Computed values

Q: What does HSE06 give for Mg4HgS5 in Cmc21?
A: The net magnetic moment is 0.00 μB per formula unit.

Task: estimate the r2SCAN result for Co3Fe2Y in No. 191.
Answer: total magnetization 9.7 μB per formula unit

Task: estimate the r2SCAN+rVV10 result for B82-AlZr2.
Answer: magnetic moment per formula unit 0.00 μB

Q: What does PBE give for Os3Ni3W2 in No. 6?
A: The net moment is 0.00 μB/formula unit.